| Compound | Space group | Method | Remark | Result |
|---|---|---|---|---|
| AgIn2SbTe2 | No. 119 | r²SCAN + spin-orbit coupling | The undoped crystal's own electrons and holes change the coefficient by 10 μV/K or more up to 10¹⁹ per cm³ at 300 K, up to 10¹⁹ at 600 K and up to 10²⁰ at 900 K, and the second set's often at heavier doping and lower temperature too. Those values, of which some even have their sign reversed, hang on the gap, and on giving electrons and holes the same relaxation time. r2SCAN usually makes a gap too narrow. HSE06 gives these bands a gap of 0.28 eV | undoped Seebeck coefficient (600 K) -66 μV/K; undoped Seebeck coefficient (900 K) -70 μV/K |
| silver metaborate | No. 9 | r²SCAN + spin-orbit coupling | - | undoped Seebeck coefficient (best conducting, 900 K) 422 μV/K; undoped Seebeck coefficient (second, 900 K) -410 μV/K; undoped Seebeck coefficient (third, 900 K) -1057 μV/K |
| LiSbS2 | No. 15 | r²SCAN + spin-orbit coupling | The undoped crystal's own electrons and holes change the coefficient by 10 μV/K or more up to 10¹⁸ per cm³ at 600 K and up to 10¹⁹ at 900 K, and the second set's often at heavier doping and lower temperature too. Those values hang on the gap, and on giving electrons and holes the same relaxation time. r2SCAN usually makes a gap too narrow. HSE06 gives these bands a gap of 0.92 eV | undoped Seebeck coefficient (600 K) -61 μV/K; undoped Seebeck coefficient (900 K) -83 μV/K |
| ordered Hg0.5Zn0.5Te | No. 8 | r²SCAN + spin-orbit coupling | The undoped crystal's own electrons and holes change the coefficient by 10 μV/K or more up to 10¹⁸ per cm³ at 600 K and up to 10¹⁹ at 900 K, and the second set's often at heavier doping and lower temperature too. Those values, of which some even have their sign reversed, hang on the gap, and on giving electrons and holes the same relaxation time. r2SCAN usually makes a gap too narrow. HSE06 gives these bands a gap of 0.72 eV | undoped Seebeck coefficient (best conducting, 300 K) -337 μV/K; undoped Seebeck coefficient (best conducting, 600 K) -190 μV/K; undoped Seebeck coefficient (best conducting, 900 K) -130 μV/K; undoped Seebeck coefficient (second, 300 K) -486 μV/K; undoped Seebeck coefficient (second, 600 K) -241 μV/K; undoped Seebeck coefficient (second, 900 K) -162 μV/K |